DFT results

crystal, symmetry, system, theory, result
PaPdS3, P21/c, -, r2SCAN, "band centre from the valence band top (filled shells, S 3p) -3.70 eV"
CePd2Sn2, P21/m, (100) facet, RPBE, adsorption energy of O by RPBE -1.64 eV; adsorption energy of CO by RPBE -0.84 eV; adsorption energy of O less that of CO by RPBE -0.805 eV
ordered Mg0.2Cd0.8Se0.2Te0.8, R3m, -, PBEsol, volume 33 Å³/atom
As2B3Sb, Imm2, +2.4% biaxial strain in the (010) plane, r2SCAN, longest distance from B to its first shell of neighbours 2.288 Å; strain normal to the (010) plane -0.586 %
ordered Zr0.5Ti0.5O2, P2/c, at 600 K, r2SCAN, cubic forces at classical thermal displacements percent of harmonic 18; four phonon percent of heat carrying phonons scattering 11; tunnelling percent of conductivity 25
Mg5Sr, P6/mmm, -, HSE06, lowest optical phonon at the zone centre (negative if imaginary) 67.72 cm⁻¹
FrInO8Se2, P-3, -, r2SCAN, "electrons per atom (filled shells, O 2p) 4.9; band centre from the valence band top (filled shells, O 2p) -1.91 eV"
As5BIn4, Imm2, -, PBEsol, lowest optical phonon at the zone centre (negative if imaginary) 41.18 cm⁻¹